Calculated properties

| Crystal | Space group | Method | Result |
|---|---|---|---|
| Na₄TlF₅ (sodium thallium fluoride) | No. 12 | r2SCAN shifted to the HSE06 gap | refractive index at 589 nm for light polarized at 21° to a 1.58; n(589 nm) at 49° from c 1.59; refractive index for 589 nm light polarised parallel to the b-axis 1.76 |
| TaVB₄ (tantalum vanadium boride) | No. 51 | r2SCAN+rVV10 | electronic DOS in a window of about ±0.4 eV centered on the Fermi energy 0.380 states/eV per atom |